{"compound": "Al4 Sb1 Si1 Te3", "space_group": "P3m1, trigonal", "method": "r2SCAN+D4", "volume of the conventional unit cell [Å³]": 535.5, "number of formula units Z": 2}
{"compound": "As1 Ga3 In2 Sb4", "space_group": "Imm2, orthorhombic", "method": "PBEsol", "volume of the conventional unit cell (20 atoms) [Å³]": 592.8}
{"compound": "O4 Si1 Sn1", "space_group": "I4₁md, tetragonal", "method": "r2SCAN", "volume of the conventional unit cell [Å³]": 239.5, "number of formula units Z": 4, "volume per atom [Å³]": 9.978}
{"compound": "LuAuO2", "space_group": "R-3m", "method": "HSE06", "volume of the conventional unit cell (hexagonal axes, Z = 3) [Å³]": 189.5, "volume per atom [Å³]": 15.79}